Calculated properties

Q: What does r²SCAN give for O9Si3SnSr in P-6c2?
A: The vib. entropy (50 K) is 17 J/(mol K), the vib. entropy (100 K) is 59 J/(mol K), the vib. entropy (200 K) is 150 J/(mol K), the vib. entropy (298 K) is 231 J/(mol K), the vib. entropy (600 K) is 419 J/(mol K) and the vib. entropy (1000 K) is 582 J/(mol K).

Task: estimate the a learned potential, harmonic, on a structure that the potential relaxed and DFT didn't result for Cd7Mg8O16Pb in P-1.
Answer: edge ratio ν_high/ν_low of the lowest-lying vibrational band gap predicted by an ML potential (1 for a gapless spectrum) 1, zero-point energy from a machine-learned potential 55.3 meV/atom and vibrational entropy at 298 K from a machine-learning potential 688 J/(mol K)

Task: estimate the r²SCAN result for LaNiSn in Pnma.
Answer: constant-volume heat capacity at 50 K 34.2 J/(mol K), constant-volume heat capacity at 100 K 59.1 J/(mol K), constant-volume heat capacity at 200 K 70.2 J/(mol K), constant-volume heat capacity at 298 K 72.6 J/(mol K), constant-volume heat capacity at 600 K 74.4 J/(mol K) and constant-volume heat capacity at 1000 K 74.7 J/(mol K)

Q: What does r²SCAN give for filled skutterudite Fe4Sb12Sr?
A: The vib. entropy (50 K) is 71 J/(mol K), the vib. entropy (100 K) is 228 J/(mol K), the vib. entropy (200 K) is 468 J/(mol K), the vib. entropy (298 K) is 626 J/(mol K), the vib. entropy (600 K) is 915 J/(mol K) and the vib. entropy (1000 K) is 1129 J/(mol K).

Task: estimate the first-order quasi-harmonic phonons in HSE06 (with r²SCAN's k-mesh correction) result for CdCN2 in R-3m.
Answer: Reuss bound on the bulk modulus at 300 K calculated with the HSE06 hybrid functional 82.3 GPa, mean linear thermal expansion coefficient from 300 to 1000 K calculated with HSE06 13.3 ×10⁻⁶ K⁻¹, α_L (directional avg., 300 K, HSE06) 12.4 ×10⁻⁶ K⁻¹, Grüneisen γ (300 K, HSE06) 1.48, C_p(300 K) from HSE06 70.4 J/(mol K) and thermal pressure coefficient γ_V at 300 K calculated with HSE06 3.15 MPa/K

Task: estimate the r²SCAN result for Ca3Cu2Ge4 in C2/m.
Answer: energy above the hull (EAH) 3 meV/atom, cohesion energy 3.85 eV/atom, density of states at the Fermi energy 0.37 per eV per atom, bare electronic specific heat coefficient γ 7.83 mJ/(mol K²) and ρ_calc 4.67 g cm⁻³

Task: estimate the r²SCAN+rVV10 result for Sr4InN in Cmcm.
Answer: energy above the hull (EAH) 24 meV/atom, cohesion energy 3.11 eV/atom, density of states at the Fermi energy 0.50 per eV per atom, bare electronic specific heat coefficient γ 7.02 mJ/(mol K²) and ρ_calc 4.06 g cm⁻³

Q: What does r²SCAN give for Au5SnSr6 in Immm?
A: The energy above the hull (EAH) is 67 meV/atom, the cohesion energy is 3.35 eV/atom, the density of states at the Fermi energy is 0.57 per eV per atom, the bare electronic specific heat coefficient γ is 16.2 mJ/(mol K²), the ρ_calc is 7.87 g cm⁻³ and the energy of formation including the spin-orbit interaction is -0.741 eV/atom.

Q: What does r²SCAN give for ScMg3Rh3 in Cmmm?
A: The energy above the hull (EAH) is 71 meV/atom, the cohesion energy is 4.23 eV/atom, the density of states at the Fermi energy is 0.33 per eV per atom, the bare electronic specific heat coefficient γ is 5.53 mJ/(mol K²) and the ρ_calc is 5.83 g cm⁻³.

Task: estimate the PBEsol+DMFT result for WFe3Si2 in P4/mmm (at 3 GPa).
Answer: Sommerfeld coefficient γ 8.358 mJ/(mol K²)

Q: What does r²SCAN give for BBi3Ti5 in P6_3/mcm?
A: The energy above the hull (EAH) is 65 meV/atom, the cohesion energy is 4.39 eV/atom, the density of states at the Fermi energy is 0.36 per eV per atom, the bare electronic specific heat coefficient γ is 7.65 mJ/(mol K²), the ρ_calc is 8.92 g cm⁻³ and the energy of formation including the spin-orbit interaction is -0.298 eV/atom.

Task: estimate the r²SCAN result for Ca2HfP4Y in P2/m.
Answer: energy above the hull (EAH) 85 meV/atom, cohesion energy 4.96 eV/atom, density of states at the Fermi energy 0.33 per eV per atom, bare electronic specific heat coefficient γ 6.32 mJ/(mol K²), ρ_calc 4.37 g cm⁻³ and energy of formation including the spin-orbit interaction -1.430 eV/atom

Experimentally, Y0.8Ca0.2Ba2Cu3O7 (alloy, Pmmm) has a Sommerfeld coefficient of 25 mJ/(mol K²) (normal state, overdoped, heat capacity).
Task: estimate the r²SCAN result for Ba10CaCu15O35Y4 in P-1.
Answer: energy above the hull (EAH) 15 meV/atom, cohesion energy 5.04 eV/atom, density of states at the Fermi energy 0.22 per eV per atom, bare electronic specific heat coefficient γ 33.1 mJ/(mol K²) and ρ_calc 6.35 g cm⁻³

Q: What does r²SCAN give for LiPd in P-6m2?
A: The energy above the hull (EAH) is 0.0 meV/atom, the cohesion energy is 3.25 eV/atom, the density of states at the Fermi energy is 0.27 per eV per atom, the bare electronic specific heat coefficient γ is 1.28 mJ/(mol K²) and the ρ_calc is 6.86 g cm⁻³.

Task: estimate the PBEsol+DMFT result for RhGa2 in P4/mmm.
Answer: Sommerfeld coefficient γ 3.279 mJ/(mol K²)

Task: estimate the r²SCAN result for CuGeP3Si in Cm.
Answer: constant-volume heat capacity at 50 K 22.8 J/(mol K), constant-volume heat capacity at 100 K 59.4 J/(mol K), constant-volume heat capacity at 200 K 106.8 J/(mol K), constant-volume heat capacity at 298 K 126.6 J/(mol K), constant-volume heat capacity at 600 K 143.4 J/(mol K) and constant-volume heat capacity at 1000 K 147.0 J/(mol K)

Task: estimate the r²SCAN result for GaHfTiZn in I-4m2.
Answer: energy above the hull (EAH) 96 meV/atom, cohesion energy 4.21 eV/atom, density of states at the Fermi energy 0.59 per eV per atom, bare electronic specific heat coefficient γ 5.52 mJ/(mol K²), ρ_calc 9.00 g cm⁻³ and energy of formation including the spin-orbit interaction -0.367 eV/atom

Q: What does PBEsol+DMFT give for Re7Fe in Fm-3m (on the lattice of Mn7Fe)?
A: The Sommerfeld coefficient γ is 11.456 mJ/(mol K²).

Q: What does PBEsol+DMFT give for Cd2Fe in Cmcm (at the lattice parameters of FeZn2)?
A: The Sommerfeld coefficient γ is 43.29 mJ/(mol K²).

Q: What does r²SCAN+rVV10 give for Ca2PtSb in P21/m?
A: The energy above the hull (EAH) is 150 meV/atom, the cohesion energy is 4.32 eV/atom, the density of states at the Fermi energy is 0.62 per eV per atom, the bare electronic specific heat coefficient γ is 5.88 mJ/(mol K²), the ρ_calc is 6.36 g cm⁻³ and the energy of formation including the spin-orbit interaction is -0.959 eV/atom.

When O3Tl2 (Ia-3) is measured, the cohesive energy is 3.12 eV per atom (heats of formation), the density is 10.19 g/cm³ (black oxide) and the formation enthalpy is -390.4 kJ/mol, or -0.8092 eV/atom (cubic, 298 K).
Task: estimate the r²SCAN result for avicennite (O3Tl2).
Answer: energy above the hull (EAH) 0.0 meV/atom, cohesion energy 3.32 eV/atom, density of states at the Fermi energy 0.05 per eV per atom, bare electronic specific heat coefficient γ 0.55 mJ/(mol K²), ρ_calc 10.18 g cm⁻³ and energy of formation including the spin-orbit interaction -0.744 eV/atom

Task: estimate the r²SCAN+U result for ZnNi2F6 in P42/mnm.
Answer: vib. entropy (50 K) 10.8 J/(mol K), vib. entropy (100 K) 47.7 J/(mol K), vib. entropy (200 K) 133.2 J/(mol K), vib. entropy (298 K) 203.4 J/(mol K), vib. entropy (600 K) 346.5 J/(mol K) and vib. entropy (1000 K) 458.1 J/(mol K)

Q: What does r²SCAN give for ordered Ta1.5Nb0.5GeC in P3m1?
A: The energy above the hull (EAH) is 18 meV/atom, the cohesion energy is 7.21 eV/atom, the density of states at the Fermi energy is 0.30 per eV per atom, the bare electronic specific heat coefficient γ is 2.80 mJ/(mol K²), the ρ_calc is 11.77 g cm⁻³ and the energy of formation including the spin-orbit interaction is -0.552 eV/atom.

Task: estimate the r²SCAN result for AuNScY2 in P4/mmm.
Answer: energy above the hull (EAH) 100 meV/atom, cohesion energy 5.29 eV/atom, density of states at the Fermi energy 0.44 per eV per atom, bare electronic specific heat coefficient γ 5.15 mJ/(mol K²), ρ_calc 7.25 g cm⁻³ and energy of formation including the spin-orbit interaction -1.215 eV/atom